[r2SCAN+SOC] CoRh4Pt5 [Pmmm]: orbital moments (spins along b, Co) = 0.100 μB
[DFT-r2SCAN] Zr5N4 [R-3m]: volume = 13.4 Å³/atom
[DFT-r2SCAN] AlC₂Mn₃ [P6₃/mmc]: permittivity at 633 nm (ε1) = 9.8, permittivity at 633 nm (ε2) = 22
[RS-DDH] Ba₂Nb₂O₇ [P2₁], scandium replacing barium (Sc_Ba) (12-fold site), on 1 of 8 sublattice sites: theoretical gap between filled and empty levels = 0.000 eV